hexagonal LuBr3 in P63/m, no. 176 / rev-vdW-DF2 / volume of the conventional unit cell (Z = 2) 252.7 Å³ / volume per atom 31.58 Å³
wurtzite CdSe in P63mc, no. 186 / PET-MAD (a learned potential that was trained on r2SCAN), at its own relaxed structure and not DFT's / volume of the conventional unit cell 115.4 Å³ / number of formula units Z 2 / volume per atom 28.84 Å³
WMoRu6 in P-6m2 / GGA-PBE / volume of the conventional unit cell 114.2 Å³ / number of formula units Z 1
monoclinic Sr2Zn2In3Ga3 in C2, no. 5 / PET-OMat-S (machine-learned potential) / volume of the conventional unit cell 489.4 Å³ / number of formula units Z 2
tetragonal LiHfAl6 in P4/mmm, no. 123 / r²SCAN / volume of the conventional unit cell (Z = 1) 131.0 Å³
Cu2CdSiTeSe3 in Cm / r²SCAN / volume of the conventional unit cell 379.7 Å³ / number of atoms in the cell 16 / volume per atom 23.73 Å³
rhombohedral MgZn4S5 in R3m, no. 160 / GGA-PBE / volume of the conventional unit cell (hexagonal axes) 622.2 Å³ / number of formula units Z 3
monoclinic SnAsBr in P21/m, no. 11 / r2SCAN+rVV10 / volume of the conventional unit cell 165.2 Å³ / number of formula units Z 2
gamma′-Fe4N / LAK / volume of the conventional unit cell 57.50 Å³ / number of atoms in the cell 5
rutile HfO2 in P42/mnm, no. 136 / SevenNet-l3i5 (machine-learned potential) / volume of the conventional unit cell 76.34 Å³ / number of atoms in the cell 6
TaIrSi in Pnma / r²SCAN / volume of the conventional unit cell 176.0 Å³ / number of formula units Z 4
tetragonal BaO3 in P-421m, no. 113 / HSE / volume of the conventional unit cell (Z = 2) 116.8 Å³
trigonal PaPuMoO6 in P-31c, no. 163 / r2SCAN+U / volume of the conventional unit cell 258.5 Å³ / number of atoms in the cell 18 / volume per atom 14.36 Å³
Ti2MoRu in P4/mmm / HSE03+SOC / volume of the conventional unit cell 59.58 Å³ / number of atoms in the cell 4
trigonal GaB2NSb2 in P3m1, no. 156 / DFT-LDA / volume of the conventional unit cell 93.66 Å³ / number of atoms in the cell 6 / volume per atom 15.61 Å³
cubic Ta12IrRh3 in Fm-3, no. 202 / PET-OMat-S (machine-learned potential) / volume of the conventional unit cell 1103 Å³ / number of formula units Z 4
hexagonal MnPtGe in P63/mmc, no. 194 / r²SCAN / volume of the conventional unit cell (Z = 2) 93.34 Å³ / volume per atom 15.56 Å³
trigonal NaFeO6Cl in P312, no. 149 / LDA+U / volume of the conventional unit cell (Z = 1) 93.12 Å³ / volume per atom 10.35 Å³
rhombohedral RbAmO2 in R-3m, no. 166 / r²SCAN / volume of the conventional unit cell (hexagonal axes, Z = 3) 221.3 Å³ / volume per atom 18.44 Å³
monoclinic Cd2ScSbO6 in P21/c, no. 14 / r²SCAN / volume of the conventional unit cell 238.6 Å³ / number of formula units Z 2
Mg3IrO6 in R-3 / r²SCAN / volume of the conventional unit cell (hexagonal axes) 625.8 Å³ / number of formula units Z 6
tetragonal Zr2MnIr2NiAl2 in P-4m2, no. 115 / r²SCAN / volume of the conventional unit cell (8 atoms) 119.9 Å³
NaBiF6 in P312 / HISS / volume of the conventional unit cell (8 atoms) 129.5 Å³
Li3CrF6 in Pna21 / HSE / volume of the conventional unit cell (Z = 4) 402.8 Å³